{"compound": "Sc2Pd5Pt", "space_group": "Pbam", "method": "r2SCAN", "real dielectric function ε1(633 nm)": 25, "imaginary part of the dielectric function at 633 nm": 25}